Within DFT-r2SCAN, SnAlCo4Mn2 (11-20) [R-3m, #166] is found to have an electron work function of 4.60 eV. InY2La (100) [I-4m2, #119] (film thickness 4.8 Å) was studied in DFT-HSE06, where its electron work function equals 2.66 eV. Within DFT-r2SCAN, cubic Laves phase Mg2Gd (110) (Mg-terminated, with GdMg beneath) is found to have an electron work function of 3.55 eV. Within DFT-r2SCAN, Al6MnC4 (0001) [P-3m1, #164] is found to have an electron work function of 3.51 eV.